Computed values

r²SCAN predicts that tetragonal beryllium diphosphide (space group I41/amd) has a D_calc of 2.51 g/cm^3, an energy relative to competing phases of 62 meV per atom and a cohesive energy per atom of 3.86 eV per atom. When BeP2 (phase not stated) is measured, the density is 2.49 g/cm³.
PBE predicts that hexagonal RbBi2 (space group P63/mmc) has a D_calc of 7.29 g/cm^3, a cohesive energy per atom of 2.22 eV per atom and a total DOS at the Fermi energy of 0.53 per eV per atom.
r²SCAN gives trigonal Au3GaBi2 (space group P3m1) a D_calc of 12.33 g/cm^3, an energy relative to competing phases of 84 meV per atom, a cohesive energy per atom of 2.94 eV per atom and a total DOS at the Fermi energy of 0.41 per eV per atom.
r²SCAN predicts that orthorhombic Rb2VOF5 (space group Imm2) has a D_calc of 2.74 g/cm^3, an energy relative to competing phases of 51 meV per atom and a cohesive energy per atom of 4.50 eV per atom.
r2SCAN+rVV10 predicts that monoclinic CsAuS3 (space group P21/c) has a D_calc of 4.96 g/cm^3, an energy relative to competing phases of 22 meV per atom and a cohesive energy per atom of 3.32 eV per atom.
PBE predicts that La3Cr2Ta2O12 (space group P1) has a D_calc of 7.27 g/cm^3, an energy relative to competing phases of 88 meV per atom, a cohesive energy per atom of 6.79 eV per atom and a total DOS at the Fermi energy of 0.17 per eV per atom.
r²SCAN gives cubic Ba2ScPaO6 (space group Fm-3m) a D_calc of 6.85 g/cm^3, an energy relative to competing phases of -57 meV per atom and a cohesive energy per atom of 6.80 eV per atom.
r²SCAN predicts that rhombohedral LiCrGe2O6 (space group R3) has a D_calc of 5.42 g/cm^3 and a cohesive energy per atom of 4.99 eV per atom.
r²SCAN gives triclinic Cu3Mo2O9 (space group P-1) a D_calc of 4.66 g/cm^3, an energy relative to competing phases of 4 meV per atom and a cohesive energy per atom of 4.97 eV per atom.
r²SCAN predicts that tetragonal calcium superoxide (space group P4/mmm) has a D_calc of 2.60 g/cm^3 and a cohesive energy per atom of 3.89 eV per atom.
r²SCAN gives tetragonal Rb3TeBr (space group P4/nmm) a D_calc of 3.37 g/cm^3, an energy relative to competing phases of 22 meV per atom and a cohesive energy per atom of 2.67 eV per atom.
r²SCAN predicts that rhombohedral K7SbS6 (space group R3) has a D_calc of 2.09 g/cm^3, an energy relative to competing phases of 74 meV per atom and a cohesive energy per atom of 2.97 eV per atom.
r²SCAN gives tuite (TCP) a D_calc of 3.48 g/cm^3, an energy relative to competing phases of 15 meV per atom and a cohesive energy per atom of 5.87 eV per atom. Experiment gives it a density of 3.47 g/cm³ (tuite). Experiment gives Ca3(PO4)2 (phase not stated) a cohesive energy of 7278 kJ/mol (298 K, enthalpy of atomisation at 298.15 K).
r2SCAN+rVV10 gives orthorhombic rubidium lead triiodide (space group Cmcm) a D_calc of 5.21 g/cm^3, an energy relative to competing phases of 7 meV per atom and a cohesive energy per atom of 2.80 eV per atom.
r²SCAN gives monoclinic PdAuSb4 (space group P2/m) a D_calc of 8.69 g/cm^3, an energy relative to competing phases of 8 meV per atom, a cohesive energy per atom of 3.15 eV per atom and a total DOS at the Fermi energy of 0.34 per eV per atom.
PBE predicts that chalcopyrite zinc tin arsenide has a D_calc of 5.28 g/cm^3, an energy relative to competing phases of -71 meV per atom, a cohesive energy per atom of 2.74 eV per atom and a total DOS at the Fermi energy of 0.00 per eV per atom. In the lab, it shows a density of 5.534 g/cm³ (chalcopyrite, X-ray).